compound & space group & system & functional & remark & formation energy for E$_F$ in the middle of the band gap [eV] \\
\hline
AlInSb$_2$ & I-42d & silicon substitutional on aluminum, in the growth that favours it most & r2SCAN+rVV10 with HSE06 band edges & further charges may be stable & 0.81 \\
Al$_4$GaP$_5$ & Imm2 & phosphorus vacancy, site 2b at 0 0.5 0.75, in the growth that favours it most & r2SCAN with HSE06 band edges & further charges may be stable & 2.72 \\
Y2O2Te & I4/mmm & O vacancy, in the growth that favours it most & r2SCAN with HSE06 band edges & further charges may be stable & -0.40 \\
O$_{12}$P$_3$RbSn$_2$ & R-3 & fluorine substitutional on oxygen, site 18f at 0.03 0.83 0.1, in the growth that favours it most & r2SCAN with HSE06 band edges & - & 0.22 \\
RbH2PO2 & Pnma & H vacancy, site 4c at -0.02 0.25 0.55, in equilibrium with the phases into which the crystal would decompose & r2SCAN with HSE06 band edges & From another starting structure this defect rearranged the whole cell, so a lower form exists, its energies are upper limits, and its levels may be wrong & 1.39 \\
alpha-INTi & Pmmn & oxygen substitutional on nitrogen, in equilibrium with the phases into which the crystal would decompose & r2SCAN+rVV10 with HSE06 band edges & further charges may be stable & -0.19 \\
AgBi$_3$O$_{10}$P$_2$ & P1 & bismuth vacancy, site 1a at 0.18 0.59 0.07, in equilibrium with the phases into which the crystal would decompose & r2SCAN with HSE06 band edges & - & 0.51 \\
K4BeP2 & R-3m & Cu on Be's site, in the growth that favours it most & r2SCAN+rVV10 with HSE06 band edges & further charges may be stable & 0.18 \\
AgGaMg$_2$S$_4$ & I-42m & magnesium vacancy, in the growth that favours it most & r2SCAN with HSE06 band edges & - & 1.58 \\
aragonite CCaO$_3$ & - & sulfur substitutional on oxygen, site 4c at 0.1 0.25 0.58, in the growth that favours it most & r2SCAN with HSE06 band edges & further charges may be stable & 1.40 \\
brannerite-type CdV2O6 & C2/m & V vacancy, in the growth that favours it most & r2SCAN with HSE06 band edges & - & 5.22 \\
CdF$_6$Pd & R-3 & interstitial hydrogen, in the growth that favours it most & r2SCAN with HSE06 band edges & - & 0.50 \\
Nb$_6$O$_{29}$Sr$_{14}$ & P1 & strontium vacancy, site 1a at 0.62 0.88 0.24, in the growth that favours it most & r2SCAN with HSE06 band edges & The perfect crystal gains by a distortion that a defect or a carrier set off in another calculation, so it is probably unstable at 0 K, and these numbers are for the undistorted form & -1.23 \\
Al$_2$BiS$_4$ & P4/nnc & bromine substitutional on sulfur, in the growth that favours it most & r2SCAN with HSE06 band edges & - & 0.72 \\
monoclinic O$_6$SbScSr$_2$ & - & lithium substitutional on strontium, in the growth that favours it most & r2SCAN with HSE06 band edges & - & 0.34 \\
Br$_2$LaS$_2$Sb & P2$_1$/c & magnesium substitutional on lanthanum, site 4e at 0.38 0.62 0.26, in the growth that favours it most & r2SCAN+rVV10 with HSE06 band edges & further charges may be stable & 1.02 \\
Se$_3$TeZn$_4$ & R3m & tellurium on the zinc site, site 3a at 0 0 0.49, in the growth that favours it most & r2SCAN+rVV10 with HSE06 band edges & further charges may be stable & 2.36 \\
Mg3HgTe4 & P-43m & interstitial Te, in the growth that favours it most & r2SCAN+rVV10 with HSE06 band edges & - & 1.69 \\
BeP$_2$Sn & I-42d & tin vacancy, in the growth that favours it most & r2SCAN with HSE06 band edges & further charges may be stable & 2.19 \\
CdSe$_2$Zn & R3m & cadmium vacancy, in the growth that favours it most & r2SCAN+rVV10 with HSE06 band edges & further charges may be stable & 1.23 \\
AlAsCdSe & R3m & iron substitutional on aluminum, in the growth that favours it most & r2SCAN+rVV10 with HSE06 band edges & - & 1.16 \\
F$_4$OW & I4 & oxygen vacancy, in the growth that favours it most & r2SCAN+rVV10 with HSE06 band edges & further charges may be stable & -0.61 \\
Cu$_2$O$_7$Sr$_4$ & P2$_1$/c & strontium self-interstitial, in equilibrium with the phases into which the crystal would decompose & r2SCAN with HSE06 band edges & further charges may be stable & 4.75 \\
wurtzite CSi & - & phosphorus substitutional on carbon, in the growth that favours it most & r2SCAN with HSE06 band edges & further charges may be stable & 1.67 \\